{"compound": "AgCuAl3", "space_group": "I4mm", "method": "MACE-MPA-0 (machine-learned potential)", "volume of the conventional unit cell (Z = 2) [Å³]": 154.0}
{"compound": "libethenite-type Co2(PO4)(OH)", "method": "r²SCAN+U", "volume of the conventional unit cell [Å³]": 404.6, "number of formula units Z": 4}
{"compound": "barium gallium silicide (Ba2GaSi)", "space_group": "Amm2", "method": "r2SCAN meta-GGA", "volume of the conventional unit cell (Z = 2) [Å³]": 269.7}
{"compound": "nickel tin selenide (NiSnSe3)", "space_group": "C2/m", "method": "rev-vdW-DF2", "volume of the conventional unit cell (20 atoms) [Å³]": 500.7}
{"compound": "Sn2SiGe3", "space_group": "P3m1", "method": "GGA-PBEsol", "volume of the conventional unit cell [Å³]": 313.9, "number of atoms in the cell": 12}
{"compound": "magnesium gallium nitride (Mg3GaN)", "space_group": "Pm-3m", "method": "DFT-LDA", "volume of the conventional unit cell [Å³]": 74.46, "number of formula units Z": 1}
{"compound": "TiPbSe", "space_group": "P4/nmm", "method": "PET-OMAD-S (machine-learned potential)", "volume of the conventional unit cell (6 atoms) [Å³]": 127.8}
{"compound": "Sc3Ti4Ge2N10", "space_group": "P-1", "method": "r2SCAN meta-GGA", "volume of the conventional unit cell [Å³]": 206.0, "number of atoms in the cell": 19}
{"compound": "intermetallic Mn2Fe4CoPd5", "space_group": "Pmm2", "method": "PET-OMat-S (machine-learned potential)", "remark": "not the ground state", "volume of the conventional unit cell [Å³]": 165.7, "number of formula units Z": 1, "volume per atom [Å³]": 13.81}
{"compound": "NaLi3(BF4)4", "space_group": "P2/m", "method": "r2SCAN meta-GGA", "volume of the conventional unit cell [Å³]": 256.6, "number of atoms in the cell": 24}
{"compound": "KCsAl2Si2", "space_group": "P4mm", "method": "GGA-PBEsol", "volume of the conventional unit cell [Å³]": 162.3, "number of formula units Z": 1, "volume per atom [Å³]": 27.04}
{"compound": "Ra2UF8", "space_group": "C2/m", "method": "r²SCAN+U", "volume of the conventional unit cell [Å³]": 365.9, "number of atoms in the cell": 22}
{"compound": "molybdenum silicide (Mo2Si)", "space_group": "I4/mcm", "method": "PET-MAD-S 1.6 (machine-learned potential)", "volume of the conventional unit cell (Z = 4) [Å³]": 172.1}
{"compound": "yttrium scandium indium carbide (YSc2InC)", "space_group": "P4/mmm", "method": "r2SCAN meta-GGA", "volume of the conventional unit cell [Å³]": 102.3, "number of atoms in the cell": 5}
{"compound": "lithium copper arsenide (Li3Cu2As2)", "space_group": "R-3m", "method": "r2SCAN meta-GGA", "volume of the conventional unit cell (hexagonal axes) [Å³]": 323.6, "number of atoms in the cell": 21}
{"compound": "Sc3N", "space_group": "P63/mmc", "method": "r2SCAN meta-GGA", "volume of the conventional unit cell (8 atoms) [Å³]": 145.5}